With LDA, we obtain for KLiTe (P4/nmm) (at 4 GPa) (remark: doubtful) a hole effective mass (harmonic mean over directions) of 0.672 m0.